crystal & symmetry & theory & result \\
\hline
Co2(SeO3)F2 & No. 62 & r2SCAN+U & rms vibrational amplitude of Co in the a direction at 298 K 0.077 angstrom; b-axis RMS displacement of Co at 298 K 0.079 angstrom; rms thermal displacement of Co atoms parallel to c at 298 K 0.080 angstrom; rms vibrational amplitude of Se in the a direction at 298 K 0.078 angstrom; b-axis RMS displacement of Se at 298 K 0.069 angstrom; rms thermal displacement of Se atoms parallel to c at 298 K 0.078 angstrom \\
bismuth nickel gallium oxide (Bi2NiGaO6) & No. 146 & r2SCAN+U & rms thermal displacement of Bi atoms parallel to c at 298 K 0.074 angstrom; rms thermal displacement of Bi atoms normal to the c axis at 298 K 0.074 angstrom; rms thermal displacement of Ni atoms parallel to c at 298 K 0.073 angstrom; rms thermal displacement of Ni atoms normal to the c axis at 298 K 0.069 angstrom; rms thermal displacement of Ga atoms parallel to c at 298 K 0.075 angstrom; rms thermal displacement of Ga atoms normal to the c axis at 298 K 0.067 angstrom \\
Rb6OTe2 & No. 164 & r2SCAN+rVV10 & rms thermal displacement of Rb atoms parallel to c at 298 K 0.164 angstrom; rms thermal displacement of Rb atoms normal to the c axis at 298 K 0.168 angstrom; rms thermal displacement of O atoms parallel to c at 298 K 0.169 angstrom; rms thermal displacement of O atoms normal to the c axis at 298 K 0.131 angstrom; rms thermal displacement of Te atoms parallel to c at 298 K 0.134 angstrom; rms thermal displacement of Te atoms normal to the c axis at 298 K 0.143 angstrom \\
hafnium copper germanide (Hf3Cu4Ge2) & No. 189 & r2SCAN & rms thermal displacement of Hf atoms parallel to c at 298 K 0.066 angstrom; rms thermal displacement of Hf atoms normal to the c axis at 298 K 0.068 angstrom; rms thermal displacement of Cu atoms parallel to c at 298 K 0.083 angstrom; rms thermal displacement of Cu atoms normal to the c axis at 298 K 0.076 angstrom; rms thermal displacement of Ge atoms parallel to c at 298 K 0.061 angstrom; rms thermal displacement of Ge atoms normal to the c axis at 298 K 0.067 angstrom \\
Gd2GeO5 & No. 14 & r2SCAN & rms vibrational amplitude of Gd in the a direction at 298 K 0.071 angstrom; b-axis RMS displacement of Gd at 298 K 0.068 angstrom; rms thermal displacement of Gd atoms parallel to c at 298 K 0.069 angstrom; rms vibrational amplitude of Ge in the a direction at 298 K 0.066 angstrom; b-axis RMS displacement of Ge at 298 K 0.062 angstrom; rms thermal displacement of Ge atoms parallel to c at 298 K 0.069 angstrom \\
Tl2CS3 & C2/c & r2SCAN+rVV10 & rms vibrational amplitude of Tl in the a direction at 298 K 0.194 angstrom; b-axis RMS displacement of Tl at 298 K 0.203 angstrom; rms thermal displacement of Tl atoms parallel to c at 298 K 0.180 angstrom; rms vibrational amplitude of C in the a direction at 298 K 0.138 angstrom; b-axis RMS displacement of C at 298 K 0.153 angstrom; rms thermal displacement of C atoms parallel to c at 298 K 0.146 angstrom \\
PdPtTeO6 & P-31c & r2SCAN & rms thermal displacement of Pd atoms parallel to c at 298 K 0.069 angstrom; rms thermal displacement of Pd atoms normal to the c axis at 298 K 0.064 angstrom; rms thermal displacement of Pt atoms parallel to c at 298 K 0.064 angstrom; rms thermal displacement of Pt atoms normal to the c axis at 298 K 0.049 angstrom; rms thermal displacement of Te atoms parallel to c at 298 K 0.065 angstrom; rms thermal displacement of Te atoms normal to the c axis at 298 K 0.051 angstrom \\
C6H4HgN4S2 & No. 15 & r2SCAN+rVV10 & rms vibrational amplitude of Hg in the a direction at 298 K 0.166 angstrom; b-axis RMS displacement of Hg at 298 K 0.146 angstrom; rms thermal displacement of Hg atoms parallel to c at 298 K 0.141 angstrom; rms vibrational amplitude of C in the a direction at 298 K 0.180 angstrom; b-axis RMS displacement of C at 298 K 0.158 angstrom; rms thermal displacement of C atoms parallel to c at 298 K 0.163 angstrom \\
lithium tantalum oxide (Li5TaO5) & No. 12 & r2SCAN & rms vibrational amplitude of O in the a direction at 298 K 0.086 angstrom; b-axis RMS displacement of O at 298 K 0.086 angstrom; rms thermal displacement of O atoms parallel to c at 298 K 0.084 angstrom \\
VO(PO4) & P4/n & r2SCAN+rVV10 & rms thermal displacement of V atoms parallel to c at 298 K 0.089 angstrom; rms thermal displacement of V atoms normal to the c axis at 298 K 0.064 angstrom; rms thermal displacement of P atoms parallel to c at 298 K 0.095 angstrom; rms thermal displacement of P atoms normal to the c axis at 298 K 0.061 angstrom; rms thermal displacement of O atoms parallel to c at 298 K 0.104 angstrom; rms thermal displacement of O atoms normal to the c axis at 298 K 0.093 angstrom \\
stannite Cu2ZnSiS4 & No. 121 & r2SCAN & rms thermal displacement of S atoms parallel to c at 298 K 0.088 angstrom; rms thermal displacement of S atoms normal to the c axis at 298 K 0.088 angstrom \\
YAgP2S6 & No. 163 & r2SCAN+rVV10 & rms thermal displacement of S atoms parallel to c at 298 K 0.144 angstrom; rms thermal displacement of S atoms normal to the c axis at 298 K 0.130 angstrom \\
yttrium iron carbide (Y2FeC4) & No. 72 & r2SCAN & rms vibrational amplitude of C in the a direction at 298 K 0.071 angstrom; b-axis RMS displacement of C at 298 K 0.079 angstrom; rms thermal displacement of C atoms parallel to c at 298 K 0.074 angstrom \\
Li2GeO3 & No. 36 & r2SCAN & rms vibrational amplitude of O in the a direction at 298 K 0.090 angstrom; b-axis RMS displacement of O at 298 K 0.086 angstrom; rms thermal displacement of O atoms parallel to c at 298 K 0.087 angstrom \\
magnesium tungsten oxide (Mg4W2O9) & No. 15 & r2SCAN+U & rms vibrational amplitude of Mg in the a direction at 298 K 0.074 angstrom; b-axis RMS displacement of Mg at 298 K 0.069 angstrom; rms thermal displacement of Mg atoms parallel to c at 298 K 0.078 angstrom; rms vibrational amplitude of W in the a direction at 298 K 0.055 angstrom; b-axis RMS displacement of W at 298 K 0.059 angstrom; rms thermal displacement of W atoms parallel to c at 298 K 0.057 angstrom \\
lithium cobalt fluoride (LiCoF4) & No. 14 & r2SCAN+U & rms vibrational amplitude of F in the a direction at 298 K 0.106 angstrom; b-axis RMS displacement of F at 298 K 0.110 angstrom; rms thermal displacement of F atoms parallel to c at 298 K 0.106 angstrom \\
6H-perovskite Ba3ZnRu2O9 & - & r2SCAN & rms thermal displacement of O atoms parallel to c at 298 K 0.092 angstrom; rms thermal displacement of O atoms normal to the c axis at 298 K 0.092 angstrom \\
LaAgOTe & No. 129 & r2SCAN & rms thermal displacement of Ag atoms parallel to c at 298 K 0.142 angstrom; rms thermal displacement of Ag atoms normal to the c axis at 298 K 0.139 angstrom; rms thermal displacement of La atoms parallel to c at 298 K 0.090 angstrom; rms thermal displacement of La atoms normal to the c axis at 298 K 0.078 angstrom; rms thermal displacement of O atoms parallel to c at 298 K 0.101 angstrom; rms thermal displacement of O atoms normal to the c axis at 298 K 0.085 angstrom \\
Ti3W(PO4)6 & No. 146 & r2SCAN & rms thermal displacement of Ti atoms parallel to c at 298 K 0.073 angstrom; rms thermal displacement of Ti atoms normal to the c axis at 298 K 0.068 angstrom; rms thermal displacement of W atoms parallel to c at 298 K 0.063 angstrom; rms thermal displacement of W atoms normal to the c axis at 298 K 0.059 angstrom; rms thermal displacement of P atoms parallel to c at 298 K 0.077 angstrom; rms thermal displacement of P atoms normal to the c axis at 298 K 0.070 angstrom \\
orthorhombic FeAlO3 & - & r2SCAN+U & rms vibrational amplitude of Fe in the a direction at 298 K 0.063 angstrom; b-axis RMS displacement of Fe at 298 K 0.064 angstrom; rms thermal displacement of Fe atoms parallel to c at 298 K 0.064 angstrom; rms vibrational amplitude of Al in the a direction at 298 K 0.059 angstrom; b-axis RMS displacement of Al at 298 K 0.060 angstrom; rms thermal displacement of Al atoms parallel to c at 298 K 0.062 angstrom \\
Mg5Se4S & Immm & r2SCAN & rms vibrational amplitude of Mg in the a direction at 298 K 0.104 angstrom; b-axis RMS displacement of Mg at 298 K 0.106 angstrom; rms thermal displacement of Mg atoms parallel to c at 298 K 0.103 angstrom; rms vibrational amplitude of Se in the a direction at 298 K 0.086 angstrom; b-axis RMS displacement of Se at 298 K 0.084 angstrom; rms thermal displacement of Se atoms parallel to c at 298 K 0.085 angstrom \\
Tl3BSe3 & No. 11 & r2SCAN+rVV10 & rms vibrational amplitude of Tl in the a direction at 298 K 0.200 angstrom; b-axis RMS displacement of Tl at 298 K 0.187 angstrom; rms thermal displacement of Tl atoms parallel to c at 298 K 0.188 angstrom; rms vibrational amplitude of B in the a direction at 298 K 0.156 angstrom; b-axis RMS displacement of B at 298 K 0.144 angstrom; rms thermal displacement of B atoms parallel to c at 298 K 0.143 angstrom \\
Gd(SO4)F & Pnma & r2SCAN & rms vibrational amplitude of Gd in the a direction at 298 K 0.070 angstrom; b-axis RMS displacement of Gd at 298 K 0.078 angstrom; rms thermal displacement of Gd atoms parallel to c at 298 K 0.072 angstrom; rms vibrational amplitude of S in the a direction at 298 K 0.080 angstrom; b-axis RMS displacement of S at 298 K 0.088 angstrom; rms thermal displacement of S atoms parallel to c at 298 K 0.067 angstrom \\
Ba5(BO3)3F & No. 62 & r2SCAN & rms vibrational amplitude of O in the a direction at 298 K 0.117 angstrom; b-axis RMS displacement of O at 298 K 0.126 angstrom; rms thermal displacement of O atoms parallel to c at 298 K 0.107 angstrom; rms vibrational amplitude of F in the a direction at 298 K 0.170 angstrom; b-axis RMS displacement of F at 298 K 0.141 angstrom; rms thermal displacement of F atoms parallel to c at 298 K 0.115 angstrom \\
MnZrSe3 & P21/m & r2SCAN+rVV10 & rms vibrational amplitude of Mn in the a direction at 298 K 0.115 angstrom; b-axis RMS displacement of Mn at 298 K 0.127 angstrom; rms thermal displacement of Mn atoms parallel to c at 298 K 0.116 angstrom; rms vibrational amplitude of Zr in the a direction at 298 K 0.110 angstrom; b-axis RMS displacement of Zr at 298 K 0.091 angstrom; rms thermal displacement of Zr atoms parallel to c at 298 K 0.096 angstrom \\
CuTh2(PO4)3 & No. 15 & r2SCAN & rms vibrational amplitude of P in the a direction at 298 K 0.074 angstrom; b-axis RMS displacement of P at 298 K 0.069 angstrom; rms thermal displacement of P atoms parallel to c at 298 K 0.082 angstrom; rms vibrational amplitude of O in the a direction at 298 K 0.108 angstrom; b-axis RMS displacement of O at 298 K 0.103 angstrom; rms thermal displacement of O atoms parallel to c at 298 K 0.119 angstrom \\
Ba3SeO6 & No. 148 & r2SCAN & rms thermal displacement of Ba atoms parallel to c at 298 K 0.104 angstrom; rms thermal displacement of Ba atoms normal to the c axis at 298 K 0.107 angstrom; rms thermal displacement of Se atoms parallel to c at 298 K 0.076 angstrom; rms thermal displacement of Se atoms normal to the c axis at 298 K 0.073 angstrom; rms thermal displacement of O atoms parallel to c at 298 K 0.143 angstrom; rms thermal displacement of O atoms normal to the c axis at 298 K 0.138 angstrom \\
CaFeO2Cl & No. 12 & r2SCAN+U & rms vibrational amplitude of Ca in the a direction at 298 K 0.109 angstrom; b-axis RMS displacement of Ca at 298 K 0.085 angstrom; rms thermal displacement of Ca atoms parallel to c at 298 K 0.092 angstrom; rms vibrational amplitude of Fe in the a direction at 298 K 0.068 angstrom; b-axis RMS displacement of Fe at 298 K 0.074 angstrom; rms thermal displacement of Fe atoms parallel to c at 298 K 0.092 angstrom \\
RbBa2(N3)5 & P2/c & r2SCAN & rms vibrational amplitude of N in the a direction at 298 K 0.160 angstrom; b-axis RMS displacement of N at 298 K 0.151 angstrom; rms thermal displacement of N atoms parallel to c at 298 K 0.150 angstrom \\
PbFeGe3O7(OH)2·H2O & P21/m & r2SCAN+U & rms vibrational amplitude of H in the a direction at 298 K 0.151 angstrom; b-axis RMS displacement of H at 298 K 0.174 angstrom; rms thermal displacement of H atoms parallel to c at 298 K 0.157 angstrom \\
calcium magnesium boride (CaMgB14) & No. 74 & r2SCAN & rms vibrational amplitude of B in the a direction at 298 K 0.056 angstrom; b-axis RMS displacement of B at 298 K 0.059 angstrom; rms thermal displacement of B atoms parallel to c at 298 K 0.056 angstrom \\
calcium magnesium sulfide (Ca3MgS4) & No. 123 & r2SCAN & rms thermal displacement of Ca atoms parallel to c at 298 K 0.089 angstrom; rms thermal displacement of Ca atoms normal to the c axis at 298 K 0.085 angstrom; rms thermal displacement of Mg atoms parallel to c at 298 K 0.099 angstrom; rms thermal displacement of Mg atoms normal to the c axis at 298 K 0.193 angstrom; rms thermal displacement of S atoms parallel to c at 298 K 0.088 angstrom; rms thermal displacement of S atoms normal to the c axis at 298 K 0.099 angstrom \\